lanthanum yttrium scandium selenide (LaY2ScSe6) (R3) by r2SCAN and r2SCAN+rVV10 -> optical dielectric constant 6.79, ionic dielectric constant 10.6, refractive index (RI) 2.61, optical anisotropy Δn 0.006, sub-bandgap reflectance 0.198, αel 44.8 Å³ per formula unit
rubidium vanadium selenide (Rb3VSe4) (I-43m), (110) slab, slab: large by the study of adsorption in HSE06 (starting from r2SCAN's structures) -> ΔE_H* (HSE06) 0.20 eV
barium indium neptunium bromide (BaInNpBr6) (P-31c) by r2SCAN+U -> electron occupation of the 5f subshell per neptunium atom 4.2, VBM-referenced center of mass of the occupied Np 5f partial DOS -0.38 eV, electron occupation of the 4p subshell per bromine atom 5.5, VBM-referenced center of mass of the occupied Br 4p partial DOS -2.39 eV
C substituting for Si at the IrSi(001)/Si(111) interface, 1.3×10¹⁴ per cm² by DFT-r2SCAN (remark: another sort of site lies lower; the contact is strongly strained; an idealized interface; this method failed its lab check) -> substitutional impurity energy in the bulk of the silicon, referenced to the principal interfacial site 0.59 eV, substitutional dopant energy in the sixth silicon atomic layer from the interface, referenced to the primary interface site 0.55 eV, E_rel (substitutional, Si atomic layer 3, main interface site = 0) 0.35 eV, substitutional impurity energy in the second atomic plane of silicon, referenced to the principal interface site 0.22 eV, ΔE vs. main interface site (Si site, atomic layer 1 of Si) 0.00 eV, E(Ir site, bulk IrSi) − E(main interface site) 0.91 eV
intermetallic Ti3Sn (Pm-3n) by DFT-r2SCAN -> Ti 3d projected DOS at the Fermi level (states/eV per Ti atom) 0.71, Sn 5s projected DOS at the Fermi level (states/eV per Sn atom) 0.009, Sn 5p projected DOS at the Fermi level (states/eV per Sn atom) 0.10
cubic antiperovskite Na3OCl by DFT-r2SCAN -> average net Bader charge per Na atom 0.85 e, average net Bader charge per O atom -1.61 e, average net Bader charge per Cl atom -0.94 e
Ni2IrPdAl4 (R-3m) by DFT-r2SCAN -> theoretical band gap with SOC 0.00 eV
cubic yttrium oxide (Ia-3), Ge_{Y}–H_{i} pair by DFT-HSE06 -> net spin moment at charge +2 0 μB, net spin moment at charge 0 0 μB, net spin moment at charge -2 0 μB
Na3SbSeS3 (R3c) by r2SCAN+rVV10 -> hydrostatic piezoelectric coefficient dh 10.0 pC/N, minimum principal piezoelectric strain coefficient for a field along the polar axis -6.2 pC/N, maximum shear piezoelectric coefficient 24.1 pC/N, maximum thickness-shear mode (TSM) coupling k² 6.7 %
iron platinum boride (Fe3PtB2) (Fmm2), on the lattice of Fe3NiB2 by DFT-r2SCAN -> lowest q = 0 optical phonon frequency ν_opt (minus sign if imaginary) 88.39 1/cm
P-6m2 MoP(10-10) on I-4 BPO4(100), fit 2 by r2SCAN+rVV10 (remark: this method failed a lab check: work of separation) -> work of separation 0.185 J/m2
Fd-3m C(111) on F-43m GaN(111)A, fit 2 by r2SCAN+rVV10 -> minimum atom–atom distance between film and substrate 1.62 Å
lanthanum cobalt aluminum oxide (La2CoAlO6) (R-3), (11-20) slab, 5.4 Å film by BLYP (remark: doubtful) -> conduction band minimum below the vacuum level 4.46 eV
K2UO4 (I4/mmm), Ba on K's site by DFT-HSE06 -> (0/1+) defect level above the top of the valence band 3.24 eV, (0/1+) defect level below the bottom of the conduction band 0.68 eV
AgTeF5 (Pnma) by r2SCAN+rVV10 -> minimum Te–F interatomic distance 1.92 Å, minimum Ag–F interatomic distance 2.49 Å
WMoSe3S (P-6m2) by r2SCAN+rVV10 -> theoretical smallest direct gap including spin–orbit coupling (SOC) 0.60 eV